First-principles data

| Formula | Space group | System | Functional | Result |
|---|---|---|---|---|
| antiperovskite Ti3AlC(110) on top of hexagonal SrPd5(10-10) | - | - | r²SCAN+rVV10 | ideal work of separation 5.66 J/m²; minimum interfacial distance 2.41 Å; ΔΦ (Ti3AlC relative to SrPd5) -1.94 eV |
| Sr2TiSnO6 | C2/m | electrons | HSE06 + spin-orbit coupling | Seebeck coefficient (1e+18 cm⁻³ doping, 300 K) -432 μV/K; Seebeck coefficient (1e+19 cm⁻³ doping, 300 K) -234 μV/K |
| titanium molybdenum telluride Ti7Mo3Te16 | Cm | - | r²SCAN | highest magnetic moment on any atom 0.90 Bohr magnetons; unsigned degree of spin polarisation at EF 0.00 % |
| cadmium indium oxide CdIn2O4 | I41/amd | Ti_Cd, on 1 of 4 sublattice sites | GGA-PBEsol | energy of substitution -2.9 eV |